| Compound | Space group | Functional | Result |
|---|---|---|---|
| V9Te8 | P1 | r2SCAN shifted to the HSE06 gap | calculated onset energy in excess of the band gap Eg 0.05 eV; absorption threshold for vertical transitions at α = 10 μm⁻¹ 1.56 eV; direct absorption coefficient at 589 nm 31 per μm; ideal solar cell efficiency for a 0.5 μm thick absorber with direct absorption only 25.9 % |
| RuCs2O4 | Pnma | r2SCAN shifted to the HSE06 gap | calculated onset energy in excess of the band gap Eg 0.02 eV; absorption threshold for vertical transitions at α = 10 μm⁻¹ 3.54 eV; direct absorption coefficient at 589 nm 0.00 per μm; ideal solar cell efficiency for a 0.5 μm thick absorber with direct absorption only 4.7 % |
| Rb2VI4Br2 | C2/m | r2SCAN+U+rVV10 shifted to the HSE06 gap | calculated onset energy in excess of the band gap Eg 0.05 eV; absorption threshold for vertical transitions at α = 10 μm⁻¹ 1.39 eV; ideal solar cell efficiency for a 0.5 μm thick absorber with direct absorption only 30.3 % |
| Cr3Mn3O8 | C2/m | r2SCAN+U shifted to the HSE06 gap | calculated onset energy in excess of the band gap Eg 0.33 eV; absorption threshold for vertical transitions at α = 10 μm⁻¹ 3.22 eV; direct absorption coefficient at 589 nm 0.00 per μm; ideal solar cell efficiency for a 0.5 μm thick absorber with direct absorption only 6.0 % |
| Cu6La2Ba4O13 | Fmmm | r2SCAN shifted to the HSE06 gap | calculated onset energy in excess of the band gap Eg 0.08 eV; absorption threshold for vertical transitions at α = 10 μm⁻¹ 2.87 eV; direct absorption coefficient at 589 nm 0.00 per μm; ideal solar cell efficiency for a 0.5 μm thick absorber with direct absorption only 11.8 % |
| Rh2SrO6 | P-31m | r2SCAN shifted to the HSE06 gap | calculated onset energy in excess of the band gap Eg 0.05 eV; absorption threshold for vertical transitions at α = 10 μm⁻¹ 1.15 eV; direct absorption coefficient at 589 nm 53 per μm; ideal solar cell efficiency for a 0.5 μm thick absorber with direct absorption only 31.3 % |
| ThCu2Rb2S4 | C2/m | r2SCAN shifted to the HSE06 gap | calculated onset energy in excess of the band gap Eg 0.41 eV; absorption threshold for vertical transitions at α = 10 μm⁻¹ 3.54 eV; direct absorption coefficient at 589 nm 0.25 per μm; ideal solar cell efficiency for a 0.5 μm thick absorber with direct absorption only 12.0 % |
| Sr2CuAgAs2 | P-6m2 | r2SCAN shifted to the HSE06 gap | calculated onset energy in excess of the band gap Eg 0.02 eV; absorption threshold for vertical transitions at α = 10 μm⁻¹ 1.68 eV; direct absorption coefficient at 589 nm 12 per μm; ideal solar cell efficiency for a 0.5 μm thick absorber with direct absorption only 17.2 % |